Formula  Space group  Case  Functional  ħω_p (r2SCAN, incl. any SOC correction) [eV]
ordered Hf1.5Zr0.5C  R-3m, no. 166  -  the bands' velocities (r²SCAN, with PBEsol's spin-orbit correction)  3.51
Ta5SeS  I4mm, no. 107  spin-orbit: if heavy  the bands' velocities (r²SCAN, with PBEsol's spin-orbit correction)  3.32
Hf4C2N  C2/m, no. 12  -  the bands' velocities (r²SCAN, with PBEsol's spin-orbit correction)  3.33